orthorhombic ZnGeN2 in Pna21
functional: PBEsol
B0: 180 GPa

Nb4V2Si5 in No. 72
functional: r2SCAN
B0: 204 GPa

TiMoIr2Co4 in No. 38
functional: SevenNet-0 (machine-learned potential)
B0: 215 GPa

Pt3GaSi2 in No. 11
functional: r2SCAN
B0: 176 GPa

Sc2BiTe in No. 57
functional: r²SCAN+rVV10
B0: 67 GPa

Zr2PtCo3Si4 in P-4m2
functional: PET-OMat-S (machine-learned potential)
B0: 179 GPa

Mg4AlGaO7 in No. 194
functional: SevenNet-0 (machine-learned potential)
B0: 141 GPa

LiIr2Si in No. 225
functional: HSE06
B0: 262 GPa

rutile-type MnF2
functional: PBE+U
B0: 79 GPa
measured: bulk modulus = 86 GPa

Y2ReAl3 in No. 194
functional: r2SCAN
B0: 107 GPa

CeThS4 in P4/mmm
functional: r2SCAN
B0: 87 GPa

La2PdAl6Si4 in R-3m
functional: r2SCAN
B0: 85 GPa